Computed values

1. rhombohedral Cu₈In₃Sn (No. 160): r²SCAN states at Fermi level with spin-orbit coupling 0.19 per eV per atom
2. Rh2NbIn (Fm-3m): r²SCAN mean Bader basin volume (Rh) 18.1 Å³, mean Bader basin volume (Nb) 13.5 Å³, mean Bader basin volume (In) 15.2 Å³